1. WGd₂O₆ (#13): DFT (r2SCAN) electron mass (at 2° from [10−1]) 4.4 m_e, electron mass (along b) 5.5 m_e, electron mass (at 21° from [101]) 8.2 m_e
2. Co₂NiSe₄ (010) surface (#12), film 7.1 angstroms in thickness: DFT (r2SCAN) (remark: doubtful: it includes the strain energy of another functional's geometry) surface energy 0.80 J/m2